First-principles data

SCAN+rVV10 predicts that Fe5 Pd2 Rh1 (space group I4/mmm) (remark: another spin order may be lower) has a magnetic moment of 16.40 μB/formula unit. r²SCAN+rVV10 predicts that Ge2 Ni11 Te4 (space group P4mm) has a magnetic moment of 0.39 μB/formula unit. DFT (r2SCAN) predicts that Hf2 Pd1 Ru1 Sn2 (space group P-4m2) has a magnetic moment of 0.00 μB/formula unit. DFT (r2SCAN) gives YTaRu4Sn2 (space group R-3m) a magnetic moment of 0.00 μB/formula unit. r²SCAN+U predicts that Ni2O(SO4) (space group I41/amd) has a magnetic moment of 0.00 μB/formula unit. DFT (r2SCAN) gives B8 Hf1 In6 O24 Pb1 (space group R-3) a magnetic moment of 0.00 μB/formula unit. DFT (r2SCAN) gives F9 Fe1 Ni2 (space group P-3m1) a magnetic moment of 0.00 μB/formula unit. DFT (r2SCAN) gives Al8 Sm1 Sr1 (space group P4/mmm) (remark: 4f moments left out) a magnetic moment of 0.00 μB/formula unit. DFT (r2SCAN) gives Sc2Pd5Ag (space group Pbam) a magnetic moment of 0.00 μB/formula unit. DFT (r2SCAN) predicts that Al1 Co9 La2 (space group Cmmm) has a magnetic moment of 13.57 μB/formula unit. DFT (LDA) gives Co3 Fe2 Ni2 Pt1 (space group Pmm2) (remark: another spin order may be lower) a magnetic moment of 11.56 μB/formula unit. DFT (r2SCAN) predicts that Cu1 In1 Ni1 Ti1 (space group F-43m) has a magnetic moment of 0.00 μB/formula unit. DFT (LDA) gives HfTiVS6 (space group P3m1) (remark: another spin order may be lower) a magnetic moment of 0.98 μB/formula unit. r²SCAN+rVV10 gives F3 Pb1 (space group R-3m) a magnetic moment of 0.00 μB/formula unit. r²SCAN+rVV10 predicts that NdHTe (space group P4/nmm) (remark: 4f moments left out) has a magnetic moment of 0.00 μB/formula unit. DFT (r2SCAN) predicts that Mn2Co2GaGe (space group Pmc21) (remark: the magnetic order is undecided) has a magnetic moment of 8.9 μB/formula unit. DFT (r2SCAN) predicts that Bi1 F5 N1 Ta1 (space group P2_1/m) has a magnetic moment of 0.00 μB/formula unit. r²SCAN+U predicts that Mn2 O14 P4 Sr1 (space group P-1) has a magnetic moment of 0.00 μB/formula unit. DFT (r2SCAN) gives BaSrFeNbO6 (space group F-43m) a magnetic moment of 0.00 μB/formula unit. DFT (r2SCAN) gives Cs3WH8 (space group I-42m) a magnetic moment of 0.00 μB/formula unit. r²SCAN+rVV10 predicts that Bi1 C1 Sc2 (space group P6_3/mmc) has a magnetic moment of 0.00 μB/formula unit. PBE+U predicts that Na2Li4Cr2O7 (space group C2) (remark: another spin order may be lower) has a magnetic moment of 4.00 μB/formula unit. r²SCAN+U gives lithium tetrafluoronickelate(II) (space group P4_122) (remark: the magnetic order is undecided) a magnetic moment of 2.00 μB/formula unit. DFT-PBE predicts that Pb2RuSnO6 (space group C2/m) (remark: another spin order may be lower) has a magnetic moment of 2.0 μB/formula unit.